crystal & space group & observed & theory & result \\
\hline
Hf1 S2 Se2 W1 & P-3m1, No. 164 & - & r²SCAN+rVV10 & formation energy -1.07 eV per atom \\
chalcopyrite copper aluminum ditelluride & - & density 5.5 g/cm³ (chalcopyrite) & r²SCAN+rVV10 & ρ 5.30 g/cm^3; formation energy with respect to competing phases -33 meV per atom; E_coh 3.60 eV per atom \\
gadolinium rhodium silicide GdRh2Si2 & I4/mmm, No. 139 & - & DFT-r2SCAN & fractional change in magnetic moment per fractional change in volume -0.01; bulk modulus 161 GPa \\
thallium lithium cadmium oxide TlLiCd3O4 & Cm, No. 8 & - & DFT-PBEsol & cell volume per atom 15.0 Å3/atom \\